Simulation summary

[r2SCAN meta-GGA] Ga₂SiN₃ (Cm): density = 5.34 g/cm³, energy above competing phases = 185 meV/atom, cohesive energy = 4.80 eV/atom
[r2SCAN+U] Mn₂HoO₅ (Pbam): elastic constant (C44) = 103 GPa, elastic constant (C55) = 89.7 GPa, elastic constant (C66) = 83.1 GPa
[HSE06 hybrid DFT] amorphous La2Si2O7, Re on Si's site, mean over sites (remark: this method missed its lab check; a learned potential made the glass): vertical level above valence band (charge +1 to +2) = 0.88 eV, vertical level below conduction band (charge +1 to +2) = 4.96 eV, vertical level above valence band (charge +1 to 0) = 4.68 eV, vertical level below conduction band (charge +1 to 0) = 1.15 eV, vertical level above valence band (charge 0 to +1) = 1.58 eV, vertical level below conduction band (charge 0 to +1) = 4.26 eV
[r2SCAN meta-GGA] Sn₂Sr₃N₂ (I4/mmm): wavelength (dip in reflectance) = 590 nm, reflectance (dip in reflectance) = 28 %
[r2SCAN meta-GGA] largely disordered Ta₃Ba deposited on amorphous Al₂O₃, with 7 interfacial O atoms per nm² (remark: a learned potential made the glass; this method failed its lab check): effective work function = 3.087 eV
[HSE06 hybrid DFT] Si₂CN₄ (Aea2): electronic permittivity = 3.28, refractive index = 1.81, birefringence = 0.393, reflectance below the gap = 0.083, electronic polarisability = 9.51 Å³ per formula unit
[r2SCAN meta-GGA] Cr₂Ga₄O₉ (P3̄c1): bulk modulus = 235 GPa
[r2SCAN+U and HSE06] Na2Co(HPO3)2 (P212121): electronic permittivity = 2.56, ionic permittivity = 4.45, refractive index = 1.60, birefringence = 0.032, reflectance below the gap = 0.053, electronic polarisability = 12.1 Å³ per formula unit
[r2SCAN meta-GGA] AuNbTaC (R3̄m): density = 13.39 g/cm³, energy above competing phases = 27 meV/atom, cohesive energy = 6.83 eV/atom, states at Fermi level = 0.38 per eV per atom
[r2SCAN meta-GGA] AuPtMg₂La (I4mm): states at the Fermi level per eV per atom of its element (La 5d) = 1.03, states at the Fermi level per eV per atom of its element (La 4f) = 0.13, states at the Fermi level per eV per atom of its element (Pt 5d) = 0.17, states at the Fermi level per eV per atom of its element (Au 5d) = 0.059
[r2SCAN+rVV10 with HSE06 band edges] F-43m GaN(110) on F-43m BP(110): valence offset (film less substrate) = -1.97 eV, conduction offset (film less substrate) = -0.917 eV
[r2SCAN meta-GGA] Zr₃O₃N₂ (Cmcm): magnetic moment = 0.0 μB/atom
[r2SCAN meta-GGA] AlBa₃O₄F (Pnma): calculated band gap = 4.8 eV
[r2SCAN meta-GGA] CuAg₄F₅ (I4/m), (310) slab, F termination above F and Ag: tensile surface stress averaged over directions = 0.3 N/m
[DFT (PBEsol)] MoTa₂N₃ (P6̄2c): lowest optical phonon at the zone centre (negative if imaginary) = 135.2 cm⁻¹
[r2SCAN meta-GGA] Al₅Cu₂Mn₄CrSi₆ (P4mm): shear modulus = 118 GPa, Young's modulus = 289 GPa